First-principles data

According to r2SCAN, intermetallic TiFeNiAl in F-43m, No. 216 has a magnetic moment of 0.00 μB per atom.